{"compound": "N2S3O", "space_group": "Cc, monoclinic", "system": "pressure: 4 GPa", "method": "HSE06+D3(BJ)", "lowest ω_opt(Γ) (< 0 if imaginary) [cm-1]": 84.63}
{"compound": "PbClI", "space_group": "Pnma", "method": "GW (G0W0@PBE)", "theoretical minimum direct band gap [eV]": 3.565}
{"compound": "Ba3Bi2TeO9", "space_group": "P-3c1", "method": "r2SCAN", "theoretical min. direct gap [eV]": 2.74, "theoretical electronic band gap Eg with SOC included [eV]": 1.77}
{"compound": "W6Fe7", "space_group": "R-3m", "method": "r2SCAN", "remark": "metallic, and in good metals electrons carry most of the heat", "Pugh ratio (K/G)": 1.97, "longitudinal elastic wave velocity (vl) [km/s]": 5.05, "speed of sound (transverse waves) [km/s]": 2.78, "mean sound velocity vm [km/s]": 3.10, "Debye temperature θD [K]": 390, "theoretical minimum κL [W/mK]": 1.1}
{"compound": "YInSe2", "space_group": "R3m", "system": "neutral O interstitial, 28-atom cell, from the pure elements", "method": "LDA", "remark": "doubtful: it includes the strain energy of another functional's geometry", "defect formation energy [eV]": -2.81}
{"compound": "PtNb6Ti2", "space_group": "C2/m, monoclinic", "method": "r2SCAN", "ħω_p [eV]": 3.76, "root-mean-square Fermi velocity [×10⁵ m/s]": 2.95, "ρ0λ product [×10⁻¹⁶ Ω m²]": 11.5, "minimum plasma energy ħω_p [eV]": 3.60, "maximum plasma frequency [eV]": 3.99, "electrical resistivity times electron mean free path (ρ·λ) for transport along the best axis [×10⁻¹⁶ Ω m²]": 10.7}
{"compound": "Ti2C3N6", "space_group": "R-3c, rhombohedral", "system": "double counting: fixed, bands: r2scan, kelvin: 600", "method": "r2SCAN+DMFT at 600 K with a fixed double counting, paramagnetic", "charge gap of the paramagnetic DMFT solution [eV]": 0.0, "largest long-lived local moment along one axis in paramagnetic DMFT [Bohr magnetons]": 0.67, "maximum instantaneous local moment along a single axis (DMFT) [Bohr magnetons]": 1.43}
{"compound": "Np2PdRbSe4", "space_group": "Cmcm, orthorhombic", "method": "r2SCAN+rVV10", "heat of formation [eV per atom]": -1.52}
{"compound": "GaSc3O6", "space_group": "Cmc2_1, orthorhombic", "method": "r2SCAN", "upper limit of the energy barrier to polarisation reversal [meV/atom]": 164, "potential-well depth of the polar phase (upper limit) [meV/atom]": 65.0, "upper bound on the theoretical polarization switching field [MV/cm]": 408, "energy difference ΔE (non-polar reference minus polar structure) [meV/atom]": 128}
{"compound": "Mo3Ta2", "space_group": "Fmmm, orthorhombic", "method": "HSEsol", "lowest ω_opt(Γ) (< 0 if imaginary) [cm-1]": 85.39}
{"compound": "CdZnSnSe4", "space_group": "I-4", "method": "LDA", "remark": "doubtful: it includes the strain energy of another functional's geometry", "heat of formation [eV per atom]": -0.44}
{"compound": "Gd2TiO5", "space_group": "Pnma", "method": "r2SCAN shifted to the HSE06 gap", "direct optical absorption onset E_onset at 1 μm⁻¹ [eV]": 5.02, "theoretical offset of the absorption onset above the band gap [eV]": 0.21, "direct optical absorption onset E_onset at 10 μm⁻¹ [eV]": 5.18, "direct contribution to the absorption coefficient at 589 nm [per μm]": 0.00, "ideal solar cell efficiency for a 0.5 μm thick absorber with direct absorption only [%]": 0.0}